Q: What does PBE give for ordered Na<sub>0.5</sub>Li<sub>0.5</sub>Ta<sub>0.5</sub>Nb<sub>0.5</sub>O<sub>3</sub> in #8?
A: The density is 4.199 g/cm³, the mean distance to the nearest neighbour is 1.931 Å, the mean distance from Li to its 4 nearest neighbours is 2.079 Å and the mean distance from Na to its 4 nearest neighbours is 2.300 Å.